When a disordered solid solution of Cu<sub>2</sub>Zn<sub>0.125</sub>Mg<sub>0.875</sub>SiS<sub>4</sub> (Pmn2<sub>1</sub>) is calculated with HSE06 hybrid DFT, the gaps to the conduction edge at other points (near k = (0, 0, 0.4)) is 3.24 eV, the gaps to the conduction edge at other points (near k = (0, 0, 0.22)) is 3.37 eV and the gaps to the conduction edge at other points (zone-boundary point k = (0, 0.5, 0)) is 3.40 eV.